Sr2Fe2MnCoSi4 in C222 / SevenNet-0 (machine-learned potential) / volume of the conventional unit cell 343.9 Å³ / number of atoms in the cell 20 / volume per atom 17.20 Å³
K2Na2OI2 in I4/mmm / DFT (PBEsol) / unit cell volume (Z = 2) 425.1 Å³
Na in P63/mmc / DFT (PBEsol) / conventional cell volume 72.58 Å³ / number of atoms in the cell 2
TiO(SO4)·H2O in P-1 / DFT (r2SCAN) / unit cell volume 241.0 Å³ / number of formula units Z 2
CdZn4Se3Te2 in Cm / HISS / unit-cell volume 519.2 Å³ / number of formula units Z 2 / volume per atom 25.96 Å³
SrCuSb in P63/mmc / DFT (PBEsol) / volume of the conventional unit cell 150.2 Å³ / number of atoms in the cell 6
Ga2TeSe in R3m / rev-vdW-DF2 / cell volume V (hexagonal axes, 12 atoms) 333.3 Å³
Li2MgTiO4 in I-4m2 / DFT (PBE) / cell volume V (Z = 2) 146.7 Å³